Calculated properties

Compound  Space group  System  Theory  Remark  Result
Rb2MgH4  Pnma  holes  HSE06 + SOC  -  Seebeck coefficient (1e+18 cm⁻³ doping, 600 K) 727 μV K⁻¹; Seebeck coefficient (1e+19 cm⁻³ doping, 600 K) 528 μV K⁻¹; Seebeck coefficient (1e+20 cm⁻³ doping, 600 K) 331 μV K⁻¹; Seebeck coefficient (1e+21 cm⁻³ doping, 600 K) 138 μV K⁻¹
CaAgGaF6  P-31c  valence-band holes  r2SCAN + SOC  The holes are so heavy that they may hop rather than move in bands, which the calculation assumes  Seebeck coefficient (1e+18 cm⁻³ doping, 600 K) 848 μV K⁻¹; Seebeck coefficient (1e+19 cm⁻³ doping, 600 K) 649 μV K⁻¹; Seebeck coefficient (1e+20 cm⁻³ doping, 600 K) 451 μV K⁻¹; Seebeck coefficient (1e+21 cm⁻³ doping, 600 K) 251 μV K⁻¹
CaBiSbO6  P-31c  conduction-band electrons  r2SCAN + SOC  -  Seebeck coefficient (1e+18 cm⁻³ doping, 600 K) -490 μV K⁻¹; Seebeck coefficient (1e+19 cm⁻³ doping, 600 K) -295 μV K⁻¹; Seebeck coefficient (1e+20 cm⁻³ doping, 600 K) -125 μV K⁻¹
La2OSeF2  R-3m  holes  HSE06 + SOC  -  Seebeck coefficient (1e+18 cm⁻³ doping, 600 K) 613 μV K⁻¹; Seebeck coefficient (1e+19 cm⁻³ doping, 600 K) 415 μV K⁻¹; Seebeck coefficient (1e+20 cm⁻³ doping, 600 K) 224 μV K⁻¹; Seebeck coefficient (1e+21 cm⁻³ doping, 600 K) 86 μV K⁻¹